Simulation summary

- hexagonal rubidium disulfide in No. 189, H$_\text{i}$ defect: r2SCAN+rVV10 with HSE06 band edges photoluminescence linewidth at 300 K for recombination of a conduction-band electron with the defect in charge state 0 0.50 eV
- wolframite-type scandium niobate in No. 13, Zr$_\text{Sc}$ defect: r2SCAN with HSE06 band edges (remark: further charges may be stable) PL band width W(300 K) for hole capture by the 0 state 0.64 eV
- tetragonal strontium magnesium molybdate in No. 87, Sr$_\text{Mg}$ defect: r2SCAN with HSE06 band edges photoluminescence linewidth at 300 K for recombination of a conduction-band electron with the defect in charge state +1 0.72 eV
- rhombohedral Y$_4$Ti$_3$GeO$_{14}$ in No. 166, F$_\text{O}$ defect, Wyck. 18h, x/a = 0.14, y/b = 0.86, z/c = 0.69: r2SCAN with HSE06 band edges (remark: further charges may be stable) PL band width W(300 K) for hole capture by the 0 state 0.66 eV
- monoclinic PdGeO$_4$ in No. 12, As$_\text{Ge}$ defect: r2SCAN+rVV10 with HSE06 band edges (remark: further charges may be stable) PL band width W(300 K) for hole capture by the 0 state 0.52 eV
- monoclinic BaZn$_2$(AsO$_4$)$_2$ in No. 14, Ba$_\text{Zn}$ defect, 4e site (0.43, 0.08, 0.72): r2SCAN with HSE06 band edges (remark: further charges may be stable) photoluminescence linewidth at 300 K for recombination of a conduction-band electron with the defect in charge state +1 0.71 eV
- cubic Ba$_2$ZnMoO$_6$ in No. 225, Co$_\text{Zn}$ defect: r2SCAN with HSE06 band edges (remark: further charges may be stable) photoluminescence linewidth at 300 K for recombination of a conduction-band electron with the defect in charge state +2 0.59 eV
- orthorhombic Zn$_2$GaO$_2$N in No. 36, C$_\text{N}$ defect: r2SCAN with HSE06 band edges PL band width W(300 K) for hole capture by the -1 state 0.46 eV
- orthorhombic Ba$_2$AsSe$_3$Br in No. 62, Se$_\text{As}$ defect: r2SCAN+rVV10 with HSE06 band edges (remark: further charges may be stable) photoluminescence linewidth at 300 K for recombination of a conduction-band electron with the defect in charge state 0 0.32 eV
- Mg2InSbN4 in Pmn21, Si on Sb's site: r2SCAN with HSE06 band edges photoluminescence linewidth at 300 K for recombination of a conduction-band electron with the defect in charge state 0 0.47 eV
- cubic KY$_3$F$_{10}$, Hf$_\text{Y}$ defect: r2SCAN with HSE06 band edges PL band width W(300 K) for hole capture by the 0 state 0.78 eV
- monoclinic ordered SrSe$_{0.25}$S$_{0.75}$ in No. 12, v$_\text{Sr}$ defect, 4i site at (0.37, 0, 0.13): r2SCAN+rVV10 with HSE06 band edges photoluminescence linewidth at 300 K for recombination of a conduction-band electron with the defect in charge state -1 0.38 eV
- monoclinic Cu$_2$CdGeTe$_2$S$_2$ in No. 5, Ni$_\text{Cu}$ defect: r2SCAN with HSE06 band edges PL band width W(300 K) for hole capture by the 0 state 0.19 eV
- orthorhombic Mg$_2$(SeO$_3$)F$_2$ in No. 62, Mg$_\text{i}$ defect: r2SCAN with HSE06 band edges (remark: further charges may be stable) PL band width W(300 K) for hole capture by the +1 state 0.89 eV
- Ca2ZrO4 in Pbam, La on Ca's site: r2SCAN with HSE06 band edges (remark: further charges may be stable) PL band width W(300 K) for hole capture by the 0 state 0.65 eV
- Ca3(BO3)2 in R-3c, F on O's site: r2SCAN with HSE06 band edges (remark: further charges may be stable) PL band width W(300 K) for hole capture by the -1 state 1.01 eV
- triclinic antimony thiophosphate in No. 2, S$_\text{i}$ defect: r2SCAN+rVV10 with HSE06 band edges PL band width W(300 K) for hole capture by the -2 state 0.45 eV
- monoclinic Sr$_2$NbN$_3$ in No. 15, C$_\text{N}$ defect, 4e site (0, 0.59, 0.25): r2SCAN with HSE06 band edges photoluminescence linewidth at 300 K for recombination of a conduction-band electron with the defect in charge state 0 0.39 eV
- stannite copper zinc germanium sulfide in No. 121, Ge$_\text{Zn}$ defect: r2SCAN with HSE06 band edges (remark: further charges may be stable) photoluminescence linewidth at 300 K for recombination of a conduction-band electron with the defect in charge state +1 0.30 eV
- Bi3GaS6 in Cmc21, Bi on Ga's site: r2SCAN+rVV10 with HSE06 band edges (remark: further charges may be stable) photoluminescence linewidth at 300 K for recombination of a conduction-band electron with the defect in charge state +1 0.34 eV
- orthorhombic TiSn$_3$O$_8$ in No. 71, v$_\text{O}$ defect, 8m site at (0.24, 0, 0.19): r2SCAN with HSE06 band edges (remark: further charges may be stable) PL band width W(300 K) for hole capture by the 0 state 0.68 eV
- cubic ordered Cd$_{0.75}$Zn$_{0.25}$Te in No. 215, substitutional vanadium on the Zn site: r2SCAN+rVV10 with HSE06 band edges photoluminescence linewidth at 300 K for recombination of a conduction-band electron with the defect in charge state +1 0.27 eV
- xenotime yttrium phosphate, Ca$_\text{Y}$ defect: r2SCAN with HSE06 band edges (remark: further charges may be stable) photoluminescence linewidth at 300 K for recombination of a conduction-band electron with the defect in charge state 0 0.77 eV
- MoSeS in P-3m1, F on S's site: r2SCAN+rVV10 with HSE06 band edges photoluminescence linewidth at 300 K for recombination of a conduction-band electron with the defect in charge state +1 0.27 eV